Simulation summary

| Compound | Symmetry | System | Functional | Remark | Result |
|---|---|---|---|---|---|
| LaSc0.25Al0.75O3/yttrium indium oxide heterostructure on a (001) SrTiO3 substrate | - | - | a dielectric-dependent hybrid with spin–orbit coupling | - | valence band offset of the first layer with respect to the second layer -0.179 eV; calculated energy gap of the first layer 6.115 eV; calculated energy gap of the second layer 4.898 eV |
| orthorhombic In2CaSe4 | Cccm, orthorhombic | at 600 K | r2SCAN+rVV10 | - | v_median of heat carriers along the axis of largest κ 1.5 km/s; median heat-carrier lifetime in the most thermally conductive direction 3.0 ps |
| hexagonal Sn3Lu5 | P63/mcm, hexagonal | - | PBE | - | cell parameter a 8.766 Å; c lattice constant 6.378 Å |
| NaTlI2 | R-3m | - | HSE06 | - | calculated energy gap 3.29 eV |
| monoclinic Re2Th2Si2C | C2/m, monoclinic | - | r²SCAN | - | bulk elastic modulus 144 GPa |
| rock-salt tin monoselenide | - | Pb dopant on a Sn site, 1 in 16 | SevenNet-l3i5 (machine-learned potential) | - | substitution energy E_sub -0.25 eV |
| orthorhombic BeRb2O2 | Ibam, orthorhombic | - | SevenNet-0 (machine-learned potential) | - | lowest zone-center optical phonon frequency (negative if imaginary) 60.31 cm⁻¹ |
| orthorhombic GaIn2Ca3 | Cmmm, orthorhombic | - | HSE06 | - | density of electronic states g(E) within roughly 0.2 eV on either side of the Fermi level 0.344 states/eV per atom |
| triclinic C8H28Cu2N12O6S6 | P-1, triclinic | - | r2SCAN+rVV10 | - | Cu-site Vzz 1.63 ×10²¹ V/m²; (Vxx − Vyy)/Vzz at the Cu site 0.68; Cu quadrupolar coupling constant CQ (absolute value) 8.65 MHz; highest ν_NQR(Cu) 4.65 MHz |
| orthorhombic MnP3O9 (manganese(III) metaphosphate) | P212121, orthorhombic | - | r2SCAN+U | - | number of electrons in occupied 3d states per Mn atom 4.8; mean energy of the filled manganese 3d states measured from the valence band edge -3.30 eV; number of electrons in occupied 3p states per P atom 1.1; mean energy of the filled phosphorus 3p states measured from the valence band edge -6.31 eV; number of electrons in occupied 2p states per O atom 5.0; mean energy of the filled oxygen 2p states measured from the valence band edge -3.54 eV |
| monoclinic Zn3(AsO4)2 (zinc arsenate) | C2/c, monoclinic | - | r²SCAN | - | elastic stiffness C44 33.9 GPa; elastic stiffness C55 15.8 GPa; elastic stiffness C66 25.0 GPa; elastic stiffness C15 -8.8 GPa; elastic stiffness C25 -7.5 GPa; elastic stiffness C35 1.8 GPa |
| Cs2Nd2US6 | C2/m | - | r2SCAN+rVV10 | 4f levels left out | calculated energy gap 0.85 eV |
| orthorhombic In3Au3Y2Ca | Amm2, orthorhombic | - | r²SCAN | - | volume 23.0 Å³ per atom |
| β-K2SO4-type barium orthosilicate | - | O self-interstitial, in the growth that favours it most | r2SCAN with HSE06 band edges | further charges may be stable | defect formation energy with EF halfway between the VBM and CBM 1.78 eV |
| orthorhombic Ni9FeY2 | Cmmm, orthorhombic | - | r2SCAN with spin–orbit coupling | - | magnetization due to electron spin 0.44 T |
| orthorhombic Sn2Nb | Fddd, orthorhombic | - | r²SCAN | - | number of electrons in occupied 4d states per Nb atom 4.5; barycentre of the filled part of the Nb 4d band referenced to the Fermi energy -2.09 eV; number of electrons in occupied 5s states per Sn atom 1.4; barycentre of the filled part of the Sn 5s band referenced to the Fermi energy -7.21 eV; number of electrons in occupied 5p states per Sn atom 2.5; barycentre of the filled part of the Sn 5p band referenced to the Fermi energy -2.87 eV |
| (10-11) trigonal Zn2MgN2 surface | P-3m1, trigonal | terminated by Zn over N, from the bulk band edges | HSE06 | - | E_vac − E_CBM 2.76 eV |
| Y3AgSiS7 | P63 | - | r²SCAN | - | Ag-site Vzz 17.2 ×10²¹ V/m²; (Vxx − Vyy)/Vzz at the Ag site 0.00; Y-site Vzz -5.07 ×10²¹ V/m²; (Vxx − Vyy)/Vzz at the Y site 0.43; Si-site Vzz -1.08 ×10²¹ V/m²; (Vxx − Vyy)/Vzz at the Si site 0.00 |
| tetragonal WO3 | P4/ncc | - | r²SCAN | - | mh* (ab plane) 4.5 m_0; mh* along c 1.4 m_0 |
| In3Al2P3Sb2 | Imm2 | - | mBEEF | - | reciprocal of the direction-averaged inverse hole effective mass 0.211 m_0; median of the optical transition energies 4.213 eV |
| LaCu4Au8 | I4/mmm | - | r²SCAN | - | bulk elastic modulus 133 GPa |
| tetragonal PdYAsO | P4/nmm, tetragonal | - | r²SCAN | - | nearest-neighbour bond length d(Y–O) 2.28 Å; nearest-neighbour bond length d(Pd–As) 2.48 Å |
| trigonal Mg4Sb2O9 | P-3c1, trigonal | O self-interstitial, in the growth that favours it most | r2SCAN with HSE06 band edges | - | E_f(q = +2, EF = E_VBM) 1.71 eV; E_f(q = +1, EF = E_VBM) 2.35 eV; E_f(q = 0, EF = E_VBM) 3.38 eV; E_f(q = -1, EF = E_VBM) 7.38 eV; E_f(q = -2, EF = E_VBM) 10.76 eV |
| NaCuMnSe2 | Cm | - | r²SCAN | - | heat of formation -0.87 eV atom⁻¹ |